Calculated properties

formula, method, remark, result
Fm-3m Pd(110) on P6322 CaTa4O11(11-20), r2SCAN+rVV10, this method failed a lab check: work of separation, work of separation 1.53 J/m²
"cubic TaN(100) on top of PrMg2(111), coincidence cell 2", r2SCAN+rVV10, -, work of separation 2.18 J/m²; shortest distance across 2.24 Å; contact potential -0.229 eV
Fm-3m Be2C(111) on Fm-3m ScN(100), r2SCAN+rVV10, -, work of separation 1.21 J/m²; shortest distance across 1.67 Å; interface dipole 0.43 eV
Pt3Ge(101) on top of SnO2(101), r2SCAN+rVV10, this method failed a lab check: work of separation, work of separation 2.04 J/m²
Li(100) on top of Pd(100), r2SCAN+rVV10, -, work of separation 3.29 J/m²; shortest distance across 2.49 Å; contact potential -2.12 eV
R-3m Bi4Se3(0001) on Cmcm BaPdS2(110), r2SCAN+rVV10, this method failed a lab check: work of separation, work of separation 0.35 J/m²
"BaCu2Se2(100) on top of rhombohedral InSe(0001), coincidence cell 2", r2SCAN+rVV10, -, work of separation 0.517 J/m²; shortest distance across 2.39 Å; interface dipole 0.222 eV
I-42m Ag2BaGeS4(110) on Fm-3m HfO2(111), r2SCAN+rVV10, -, work of separation 0.55 J/m²; shortest distance across 2.25 Å; interface dipole -0.23 eV